Holes in La3BiO7 (space group Cmcm) was studied in HSE06 + SOC, where its S at carrier concentration 1e+18 cm⁻³ and T = 600 K equals 713 uV/K, its S at carrier concentration 1e+19 cm⁻³ and T = 600 K equals 514 uV/K, its S at carrier concentration 1e+20 cm⁻³ and T = 600 K equals 319 uV/K and its S at carrier concentration 1e+21 cm⁻³ and T = 600 K equals 141 uV/K.